DFT results

Within r²SCAN, a zinc atom occupying a zirconium site in a-ZrO2 (mean over sites, Fermi level at the valence band's top, against hcp Zn and ω-Zr) (remark: the same calculation in HSE06 failed its lab check; a learned potential made the glass) is found to have a formation energy (charge 0) of 8.77 eV, a formation energy (charge -1) of 9.80 eV and a formation energy (charge -2) of 10.54 eV.
Within r²SCAN, CaGeS2 (Pmc21, orthorhombic) (remark: signs depend on the cell's orientation) is found to have a Pockels coefficient (r33) of 7.66 pm/V, a Pockels coefficient (r51) of 4.51 pm/V, a Pockels coefficient (r23) of 4.09 pm/V, a Pockels coefficient (r42) of 1.24 pm/V and a Pockels coefficient (r13) of 0.27 pm/V.